PBEsol, harmonic run on CsPd2H [Fd-3m] finished: ratio of the lowest phonon gap's upper edge to its lower (1 if there is no gap) by PBEsol = 4.72, zero-point energy by PBEsol = 61.8 meV per atom, vibrational entropy at 298 K by PBEsol = 151.6 J/(mol K)
r2SCAN+rVV10, harmonic run on OsTe2 [Pa-3], element: Te finished: ratio of the lowest phonon gap's upper edge to its lower (1 if there is no gap) by r2SCAN = 1, zero-point energy by r2SCAN = 29.9 meV per atom, vibrational entropy at 298 K by r2SCAN = 99.3 J/(mol K), mean frequency of Te's vibrations by r2SCAN = 166 cm⁻¹, mean force constant of Te by r2SCAN = 221 N/m, root-mean-square displacement of Te along one axis at 0 K by r2SCAN = 0.0298 Å
PET-OMAD-S (machine-learned potential) run on LiBaBi [P63/mmc] finished: entropy at 298.15 K = 131.73 J/(mol K)
PET-OMAD-S (machine-learned potential) run on Si4GeC3 [P-43m] finished: mean linear thermal expansion coefficient at 300 K = 1.949 10⁻⁶/K, mean Grüneisen parameter at 300 K = 0.418, heat capacity at constant pressure at 300 K = 135.20 J/(mol K), entropy at 298.15 K = 110.00 J/(mol K)
PBEsol, harmonic run on MgMnAlH6 [F-43m] finished: ratio of the lowest phonon gap's upper edge to its lower (1 if there is no gap) by PBEsol = 1.09, zero-point energy by PBEsol = 150.0 meV per atom, vibrational entropy at 298 K by PBEsol = 95.4 J/(mol K), harmonic heat capacity at 298 K by PBEsol = 110.7 J/(mol K)
PBEsol, quasi-harmonic to first order, at constant pressure, with the electrons' part, if any run on LuUC2 [R-3m] finished: heat capacity at constant pressure at 300 K by PBEsol = 89.2 J/(mol K)
a learned potential, quasi-harmonic to first order, at constant pressure, on a structure that the potential relaxed and DFT didn't run on DyMg5CuAg3 [R3m] finished: heat capacity at constant pressure at 300 K by a learned potential = 246 J/(mol K)
r2SCAN, harmonic, at constant volume run on BeGeF6 [R-3] finished: harmonic heat capacity at 298 K by r2SCAN = 152.8 J/(mol K)